MgCO$_3$·5H$_2$O [P$\bar{1}$, #2]
functional: r2SCAN+rVV10
unit-cell volume: 313.2 Å³
number of atoms in the cell: 40

ScInN2 [C2/m]
functional: DFT-PBEsol
cell volume: 190.6 Å³
number of formula units Z: 4
volume per atom: 11.91 Å³

Al$_3$Ga$_2$InSb$_6$ [P3m1, #156]
functional: DFT-HSE06
conventional cell volume: 361.6 Å³
number of formula units Z: 1

α-titanium [P6$_3$/mmc, #194]
functional: PET-OMAD-S (machine-learned potential)
conventional cell volume (2 atoms): 33.42 Å³
volume per atom: 16.71 Å³

CdRbAs [P6$_3$/mmc, #194]
functional: r2SCAN+rVV10
unit cell volume (6 atoms): 188.7 Å³

wurtsalt ZnZrN2 [P3m1]
functional: DFT-r2SCAN
cell volume V (4 atoms): 49.12 Å³
volume per atom: 12.28 Å³

GeO$_2$ (germanium(IV) oxide) [C2/c, #15]
functional: PET-OMat-S (machine-learned potential)
cell volume V: 398.9 Å³
number of atoms in the cell: 24
volume per atom: 16.62 Å³

Bi$_4$Cu$_3$La$_3$ [I$\bar{4}$3d, #220]
functional: DFT-r2SCAN
unit-cell volume: 1025 Å³
number of atoms in the cell: 40

NaSiSe2 [P2/c]
functional: r2SCAN+rVV10
cell volume: 809.9 Å³
number of atoms in the cell: 32
volume per atom: 25.31 Å³

Lu$_2$O$_3$ (lutetium sesquioxide) [C2/c, #15]
functional: DFT-HSE06
conventional cell volume (120 atoms): 1693 Å³

Cu$_4$RhPtMg$_2$ [I4/mmm, #139]
functional: PET-OMat-S (machine-learned potential)
unit cell volume: 220.6 Å³
number of atoms in the cell: 16

Al$_2$InYN$_4$ [Pmmm, #47]
functional: DFT-PBEsol
cell volume V (8 atoms): 90.25 Å³
volume per atom: 11.28 Å³

Ni4SnAs3 [P-6m2]
functional: DFT-r2SCAN
unit-cell volume: 118.3 Å³
number of formula units Z: 1

Ga$_3$Pt$_2$ [P$\bar{3}$m1, #164]
functional: AM05
volume of the unit cell: 81.98 Å³
number of formula units Z: 1

SnPbMg$_2$Te$_4$ [P2/m, #10]
functional: DFT-PBEsol
unit cell volume: 233.5 Å³
number of atoms in the cell: 8

In2Ga2AlPAs4 [Cm]
functional: DFT-r2SCAN
unit cell volume (20 atoms): 487.3 Å³

vanadium(IV) oxide(R)
functional: DFT-PBEsol
volume of the unit cell: 57.84 Å³
number of formula units Z: 2

MoV$_4$C$_4$ [I4/m, #87]
functional: DFT-PBEsol
cell volume (Z = 2): 176.3 Å³
volume per atom: 9.794 Å³

WZr$_6$ [R$\bar{3}$, #148]
functional: PET-OMat-S (machine-learned potential)
cell volume V (hexagonal axes): 461.5 Å³
number of atoms in the cell: 21
volume per atom: 21.98 Å³

NiYSi$_3$ [Cmmm, #65]
functional: HSEsol
unit cell volume (20 atoms): 315.8 Å³

LuY<sub>2</sub>Ni<sub>3</sub>Sb<sub>3</sub> [P3m1]
functional: DFT-PBE
unit cell volume: 190.3 Å³
number of atoms in the cell: 9
volume per atom: 21.14 Å³

B2 YMg [Pm-3m]
functional: DFT-r2SCAN
unit-cell volume (Z = 1): 55.52 Å³
volume per atom: 27.76 Å³

Ba2Cr2Ti4O13 [C2/m]
functional: DFT-HSE06
unit-cell volume: 524.2 Å³
number of atoms in the cell: 42

AgNa$_2$AsO$_4$ [I$\bar{4}$, #82]
functional: r2SCAN+D3(BJ)
unit-cell volume: 218.3 Å³
number of formula units Z: 2

V$_4$TaN$_5$ [P$\bar{6}$m2, #187]
functional: DFT-r2SCAN
unit cell volume (10 atoms): 90.00 Å³
volume per atom: 9.000 Å³

Cu$_4$Al$_3$ [I4/mmm, #139]
functional: DFT (LDA)
cell volume: 174.0 Å³
number of formula units Z: 2
volume per atom: 12.43 Å³

VNb$_2$B$_4$ [Immm, #71]
functional: PET-OMAD-S (machine-learned potential)
unit cell volume: 136.6 Å³
number of atoms in the cell: 14

UPd5Ag2 [I4/mmm]
functional: DFT-r2SCAN
unit cell volume: 269.1 Å³
number of formula units Z: 2

1T-palladium ditelluride
functional: r2SCANh
unit-cell volume: 74.88 Å³
number of formula units Z: 1

Bi$_2$Sr$_4$S [I4/mmm, #139]
functional: AM05
unit cell volume: 521.4 Å³
number of atoms in the cell: 14
volume per atom: 37.24 Å³

SnZrSe$_4$ [Imm2, #44]
functional: HSEsol
conventional cell volume (Z = 2): 315.4 Å³

Pt2CdGa [P4/mmm]
functional: DFT-r2SCAN
volume of the conventional unit cell: 63.64 Å³
number of formula units Z: 1